Calculated properties

[PET-MAD-S 1.6 (machine-learned potential)] InGa3Al4As8 in #5 (remark: without LO-TO splitting): ω_max(Γ) = 362 cm⁻¹
[r²SCAN+rVV10 shifted to the HSE06 gap] β-Hg2MoO4 in #14: computed onset energy in excess of the band gap E_g = 0.02 eV, direct absorption onset at α = 10 μm⁻¹ = 3.26 eV, α_direct at λ = 589 nm = 0.00 per μm, limiting efficiency of a 0.5-micrometre-thick solar cell based on the direct absorption spectrum = 7.7 %
[r²SCAN] Sr2B2O5 in #14: mean onsite force constant of the strontium atoms = 127 N/m, mean onsite force constant of the boron atoms = 619 N/m, mean onsite force constant of the oxygen atoms = 328 N/m
[r²SCAN] YRh3Sn2 in #191: L* (CIELAB colour) = 75, CIELAB a* = 12, CIELAB b* (+ yellow, − blue) = -1, C* (CIELAB color) = 12
[r²SCAN+U] TmMnO3 in P63cm (remark: 4f levels left out): hull distance = 0.0 meV per atom, mass per unit volume = 7.53 g cm⁻³, total magnetization excluding 4f moments = 1.33 μB per formula unit
[r²SCAN] (01-13)-oriented Sc3Ru4Zn5 surface in #164: surface energy γ = 1.6 J/m^2
[r²SCAN] LaCu2Al in #166: interband imaginary permittivity ε″ at 0.5 eV = 50, interband imaginary permittivity ε″ at 0.75 eV = 43, interband imaginary permittivity ε″ at 1 eV = 35, interband imaginary permittivity ε″ at 1.25 eV = 23, interband imaginary permittivity ε″ at 1.5 eV = 26, interband imaginary permittivity ε″ at 2 eV = 10
[HSE] SrCaAg2Br6 in R3: computed E_g = 3.4 eV
[r²SCAN] YTiAl4 in #216: total magnetic moment per atom = 0.2 μB/atom
[GAM] CaInN in #129: D(E) averaged from about 0.4 eV below to about 0.4 eV above E_F = 0.149 states/eV per atom
[r²SCAN] Sc2Cu3 in Fdd2: density of states at the Fermi level = 0.78 per eV per atom
[r²SCAN] AgAuSe2 in #131: mass per unit volume = 7.58 g cm⁻³, energy relative to competing phases = 79 meV per atom, cohesion energy = 2.89 eV atom⁻¹, DOS at E_F = 0.36 per eV per atom
[DD-RSH-CAM] PbZrO3 in #38, O vacancy, at (0.5, 0.23, 0.15) on a 4e lattice site (remark: further charges may be stable; By its imaginary polar vibration the perfect crystal would distort at 0 K, and these numbers are for the undistorted form): (2+/0) CTL above the VBM = 3.31 eV, (2+/0) CTL below the CBM = 0.88 eV, (0/2-) CTL above the VBM = 3.85 eV, (0/2-) CTL below the CBM = 0.34 eV
[r²SCAN] Cd4BeS5 in #82: hull distance = 25 meV per atom, cohesion energy = 3.15 eV atom⁻¹, mass per unit volume = 4.54 g cm⁻³
[r²SCAN with HSE06 band edges] Ba2GaNbO6 in #225, O vacancy, in the growth limit that most favours this defect: charge-state +2 formation energy (E_F at the VB maximum) = -4.56 eV, charge-state +1 formation energy (E_F at the VB maximum) = -1.28 eV, charge-state 0 formation energy (E_F at the VB maximum) = 2.17 eV, charge-state -1 formation energy (E_F at the VB maximum) = 6.30 eV, charge-state -2 formation energy (E_F at the VB maximum) = 10.74 eV
[r²SCAN+U] NiCo2F6 in P42/mnm: maximum phonon wavenumber = 533 cm⁻¹, frequency of the uppermost LO branch as q → 0 = 532 cm⁻¹, average phonon frequency ⟨ω⟩ = 278 cm⁻¹, equivalent Debye temperature for the first phonon frequency moment = 533 K, largest frequency gap in the phonon band structure = 0 cm⁻¹, ZPVE = 51.6 meV per atom
[r²SCAN with spin–orbit coupling] ZrF4·3H2O in #2: spin splitting of the valence band = 0.00 meV, valence-band linear Rashba/Dresselhaus spin-splitting coefficient = 0.00 eV Å, conduction-band spin splitting = 0.00 meV, conduction-band spin-splitting constant α = 0.00 eV Å
[r²SCAN with HSE06 band edges] Sr2ZnO3 in Pnma, Sr on Zn's site: free-to-bound emission linewidth at 300 K (electron capture in charge state +1) = 0.55 eV
[r²SCAN] Li4Sr2PbSn in #25: formation energy per atom = -0.5 eV atom⁻¹
[r²SCAN] Pt5Zn3 in #65 (remark: metallic, and in good metals electrons carry most of the heat): B/G = 3.00, longitudinal sound velocity v_L = 4.29 km s⁻¹, shear wave velocity = 2.06 km s⁻¹, average elastic wave velocity v_m = 2.32 km s⁻¹, Debye temperature = 283 K, minimum lattice thermal conductivity = 0.79 W/m-K
[r²SCAN] Y3P2S in Immm: σ_abs/V for a small spherical nanoparticle in water at λ = 400–700 nm = 8.3 μm²/μm³, σ_abs/V for a small spherical nanoparticle in water at λ = 700–1350 nm = 22 μm²/μm³
[r²SCAN+U] Fe14O15 in #2, 600 K: third- to second-order force ratio F_3/F_2 in percent at classical thermal displacements = 27, 4ph percentage of the scattering rate of heat-carrying modes = 9
[r²SCAN+U+rVV10] Rb3NaV2Cl9 in #12: ⟨μ_spin(V)⟩ including induced moments = 2.5 μ_B
[r²SCAN] Ti5IrGa2 in I4/mmm (remark: metallic, and in good metals electrons carry most of the heat): B/G = 2.18, longitudinal sound velocity v_L = 5.62 km s⁻¹, shear wave velocity = 3.00 km s⁻¹, average elastic wave velocity v_m = 3.35 km s⁻¹, Debye temperature = 400 K, minimum lattice thermal conductivity = 1.0 W/m-K